Simulation summary

Compound & Space group & Functional & Energy of mixing ΔE$_{mix}$ (reference states: LiGe$_{2}$As$_{3}$ and LiSi$_{2}$As$_{3}$, both in space group Imm2) [meV atom⁻¹] \\
\hline
ordered LiSi$_{0.5}$Ge$_{1.5}$As$_{3}$ & #1 & HSE & 0.013 \\